DFT results

| Crystal | Space group | System | Theory | Remark | Result | lab value |
|---|---|---|---|---|---|---|
| MgScGaO4 | Imma | - | r²SCAN | - | electron Frohlich coupling 1.58; electron polaron binding 135 meV; electron polaron mass 0.61 m_e; hole Frohlich coupling 3.93; hole polaron binding 348 meV; mean longitudinal polar phonon 84 meV | - |
| copper iodate (Cu(IO3)2) | P2_1/m | - | r2SCAN+rVV10 | - | energy above hull 0.0 meV/atom; cohesive energy 3.14 eV/atom; density 5.43 g/cm³; formation energy with spin-orbit coupling -0.442 eV/atom | Cu(IO3)2 (phase not stated): formation enthalpy = -388 kJ/mol (298.15 K); Cu(IO3)2 (α, monoclinic, P21): density = 5.275 g/cm³ |
| Hg2BeTe3 | Cmc21 | - | r2SCAN+rVV10 | - | energy above hull 13 meV/atom; cohesive energy 2.40 eV/atom; density 7.36 g/cm³; formation energy with spin-orbit coupling -0.256 eV/atom | - |
| La3YMg | C2/m | - | r²SCAN | - | states at the Fermi level per eV per atom of its element (La 5d) 0.85; states at the Fermi level per eV per atom of its element (La 4f) 0.097; states at the Fermi level per eV per atom of its element (Y 4d) 0.81 | - |
| Gd3ZrO | P-4m2 | -4.5% [001] uniaxial strain | HSE | - | density of states within about 0.4 eV of the Fermi level 0.642 states/eV per atom; largest spin moment on one atom 7.164 μB; energy relative to the unstrained cell 14.80 meV/atom; uniaxial stress, positive in tension -4.555 GPa | - |
| ZrNb3O6 | R-3 | - | r²SCAN | - | hole mass (in the ab plane) 2.1 m_e; hole mass (along c) 5.0 m_e | - |
| X2 phase yttrium monosilicate | - | Cl substitutional on O (Cl_O), 8f (0.09, 0.5, 0.14) | r2SCAN with HSE06 band edges | - | transition level above valence band (+1/-1) 4.65 eV; transition level below conduction band (+1/-1) 1.86 eV | - |
| (302)-oriented orthorhombic trizirconium tetranitride surface | - | - | r2SCAN+rVV10 | may be polar | surface energy 2.11 J/m2 | - |
| CH6N6O5 | P-1 | - | r2SCAN+rVV10 | - | electrons per atom (filled shells, C 2p) 1.8; band centre from the valence band top (filled shells, C 2p) -6.33 eV; electrons per atom (filled shells, H 1s) 0.4; band centre from the valence band top (filled shells, H 1s) -7.73 eV; electrons per atom (filled shells, O 2p) 4.5; band centre from the valence band top (filled shells, O 2p) -2.92 eV | - |
| CaSnSiO5 | C2/c | - | r2SCAN+D3 | - | calculated band gap 4.34 eV | - |
| cesium hexafluorostannate(IV) (Cs2SnF6) | P-3m1 | 119Sn Mössbauer parameters | r²SCAN | - | isomer shift against CaSnO3 or SnO2 (Sn) -0.24 mm/s; quadrupole splitting (Sn) -0.24 mm/s; field gradient Vzz (Sn) 2.94 ×10²¹ V/m²; field gradient's asymmetry (Sn) 0.00 | - |
| In2BPSb2 | I-4m2 | - | GGA-PBEsol | - | lowest optical phonon at the zone centre (negative if imaginary) 28.54 cm⁻¹ | - |